Computed values

PtNi3 (space group R-3m) was studied in DFT (PBEsol), where its total magnetic moment equals 2.25 μB/formula unit.

PdPtAu (space group P4/nmm) was studied in r2SCAN meta-GGA, where its total magnetic moment equals 0.64 μB/formula unit.

RhCoNi2Cu2 (space group Cm) was studied in r2SCAN meta-GGA (remark: another spin order may be lower), where its magnetic moment equals 4.09 μB per formula unit.

BiMg2Se3F (space group P4/mmm) was studied in r2SCAN+rVV10, where its magnetic moment per formula unit equals 0.00 μB.

Ca2CrSbO6 (space group C2/m) was studied in r2SCAN meta-GGA (remark: another spin order may be lower), where its total magnetic moment per formula unit equals 3.0 μB.

Within r2SCAN+rVV10, CsKF2 (space group Fd-3m) is found to have a total magnetic moment per formula unit of 0.00 μB.

Within HSE06 hybrid DFT, Ga2SiTe (space group I-42d) is found to have a M_tot per f.u. of 0.00 μ_B.

MnZnS2 (space group P4/mmm) was studied in DFT-LDA (remark: another spin order may be lower), where its M_tot per f.u. equals 4.03 μ_B.